Calculated properties

| Formula | Space group | System | Theory | Volume [Å3/atom] |
|---|---|---|---|---|
| monoclinic CaGe₂O₈Pb₃ | C2, No. 5 | uniaxial strain ∥ [010]: +1% | r2SCAN+SOC | 15.4 |
| cubic yttrium ruthenate | Fd3̄m, No. 227 | (001)-plane biaxial strain: -2% | MACE-MPA-0 (machine-learned potential) | 12.0 |
| Ga2AlPSb2 | I-4m2 | - | r2SCAN0 | 25.5 |
| Ga7N2As3Sb2 | R3m | at 2 GPa | r2SCAN+rVV10 | 20.2 |
| trigonal Al₆AsN₅ | P31m, No. 157 | - | r²SCAN | 11.9 |
| hexagonal Mo₃Ta₄ | P6/mmm, No. 191 | - | SevenNet-l3i5 (machine-learned potential) | 17.7 |
| tetragonal CoIr₄Zr₅ | P4/mmm, No. 123 | - | PBEsol | 16.9 |
| monoclinic O₁₆SrTa₆ | Cm, No. 8 | - | r2SCANh | 12.8 |
| monoclinic CsF₆K₂Zn | P2₁/c, No. 14 | - | r²SCAN | 18.1 |
| monoclinic MgPd₈V₂ | C2/m, No. 12 | - | r²SCAN | 14.8 |
| tetragonal AgAlSiTe₄ | I4̄, No. 82 | - | r2SCAN+rVV10 | 30.4 |
| hexagonal hafnium monosulfide | P6₃/mmc, No. 194 | - | PBEsol | 16.5 |